Calculated properties

compound; space group; theory; result
BaO6SrTi2; R3m; DFT-PBE; "volume of the conventional unit cell (hexagonal axes) 386.8 Å³; number of atoms in the cell 30"
ZrSnS3; Pnma; DFT-r2SCAN; "conventional cell volume 499.6 Å³; number of formula units Z 4"
Ag5AuSn2; Amm2; PET-OMat-S (machine-learned potential); unit-cell volume (16 atoms) 311.4 Å³
CsN4O2Pa3; C2/m; r²SCAN+rVV10; "unit cell volume 709.2 Å³; number of atoms in the cell 40"
L10 IrV; P4/mmm; PET-OMat-S (machine-learned potential); "cell volume 27.81 Å³; number of formula units Z 1"
CaPd3Si2; Imma; DFT-r2SCAN; cell volume V (24 atoms) 401.8 Å³
Co3MnSc2; R-3m; DFT-r2SCAN; "unit cell volume (hexagonal axes) 259.4 Å³; number of formula units Z 3; volume per atom 14.41 Å³"
Sc3C; R-3c; DFT-PBEsol; "unit cell volume (hexagonal axes) 444.5 Å³; number of atoms in the cell 24; volume per atom 18.52 Å³"
Ge6SiO8; F-43m; r²SCAN+rVV10; unit cell volume (60 atoms) 943.8 Å³
In2SnTe; I-42d; SevenNet-l3i5 (machine-learned potential); "unit cell volume 618.3 Å³; number of atoms in the cell 16"
AsSbSnZn; R3m; BEEF-vdW; volume of the conventional unit cell (hexagonal axes, 12 atoms) 360.9 Å³
Cl5HgK2Na; Cmc21; r²SCAN+rVV10; "unit cell volume 963.0 Å³; number of atoms in the cell 36; volume per atom 26.75 Å³"